crystal, symmetry, method, remark, result
orthorhombic ZrMnCu2Te4, Fmm2, PBEsol+U, -, total spin moment 0.00 μB/formula unit
MnCl2, Cm, PBE, -, total magnetic moment 0.00 μB/formula unit
hexagonal PdBaH3, P63/mmc, r²SCAN, -, magnetic moment per formula unit 0.00 μB
monoclinic AlGaS3, Cc, r²SCAN+rVV10, -, magnetic moment 0.00 μB per formula unit
rhombohedral Cr2InCuSe6, R3, PBE, another spin order may be lower, total magnetic moment 4.34 μB/formula unit
Pt4PdNi5, P4/mmm, vdW-DF2, -, magnetic moment 4.54 μB per formula unit
tetragonal Al2La9BaN8, P4mm, r²SCAN, -, total magnetic moment 0.00 μB per formula unit
rhombohedral ReVMg2O6, R3, r²SCAN, -, total magnetic moment 0.00 μB per formula unit
Ba2MgTeO6, Fm-3m, HSE06, -, net moment per formula unit 0.00 μB
tetragonal CdAg2GeTe4, I-4, r²SCAN, -, magnetic moment per formula unit 0.00 μB
rhombohedral Nb2Ti3Sr4O15, R-3m, r²SCAN, -, total spin moment 0.00 μB/formula unit
monoclinic CrCdF5, C2/c, r²SCAN, -, net moment 0.00 μB per formula unit
mcbirneyite (V2Cu3O8), -, r²SCAN+U+rVV10, -, net magnetic moment 0.00 μB/formula unit
monoclinic AuLiI4, P21/c, rev-vdW-DF2, -, total spin moment per formula unit 0.00 μB
trigonal NpNiLaO6, P-31c, r²SCAN+U, -, net moment per formula unit 0.00 μB
HfCu2Si2, I4/mmm, MS2, -, magnetic moment per formula unit 0.00 μB
tetragonal Au4Mg, I4/m, PBE, -, net moment 0.00 μB/formula unit
YAgSn2, P4/mmm, r²SCAN, -, total spin moment 0.00 μB/formula unit
tetragonal La5Si3, I4/mcm, SCAN, -, net moment 1.09 μB per formula unit
cubic BiNi4Mn4Sb3, P-43m, PBEsol, another spin order may be lower, magnetic moment 16.00 μB per formula unit
tetragonal Al4Ni3Y2Si6, I4/mmm, PBE, -, total magnetic moment 0.00 μB per formula unit
hexagonal Sn3Mn6YSiGe2, P-6m2, PW91, another spin order may be lower, total magnetic moment 11.98 μB per formula unit
tetragonal TcVO4, I41md, r²SCAN+U, the magnetic order is undecided, total magnetic moment 4.00 μB/formula unit
trigonal Cs9C2N2Cl7, P31m, r²SCAN, -, net moment 0.00 μB per formula unit